Calculated properties

r2SCAN predicts that Ca3ZnS4 [Pm-3m] has a cell volume V (8 atoms) of 173.6 Å³. PBE+U gives Ca2GdAu14Sb [P3m1] a conventional cell volume (Z = 1) of 370.8 Å³. r2SCAN-L predicts that TiRuCu [I4mm] has a unit-cell volume of 83.76 Å³ and a number of formula units Z of 2. r2SCAN gives Ta7Co6 [R-3m] a volume of the unit cell (hexagonal axes, 39 atoms) of 549.1 Å³. PET-OMAD-S (machine-learned potential) predicts that SnGeTe2 [Imma] has a volume of the unit cell of 905.4 Å³ and a number of formula units Z of 8. r2SCAN gives ZnGa2SiAs4 [I-42m] a conventional cell volume of 353.6 Å³, a number of atoms in the cell of 16 and a volume per atom of 22.10 Å³. r2SCAN gives Y3Pd4Ge4 [Immm] a unit cell volume of 410.3 Å³, a number of atoms in the cell of 22 and a volume per atom of 18.65 Å³. r2SCAN+D4 predicts that GaIBr2 [C2/m] has a cell volume of 610.2 Å³ and a number of formula units Z of 4. r2SCAN predicts that BaZnGe3 [I4mm] has a volume of the unit cell of 225.7 Å³ and a number of formula units Z of 2. r2SCAN gives SrRh12B6 [R-3m] a volume of the conventional unit cell (hexagonal axes, 57 atoms) of 721.1 Å³. LDA gives Ga2AlPAs2 [Cm] a unit cell volume (Z = 2) of 258.7 Å³. r2SCAN+rVV10 gives La3TaO7 [C2221] (remark: doubtful) a unit cell volume (44 atoms) of 663.4 Å³.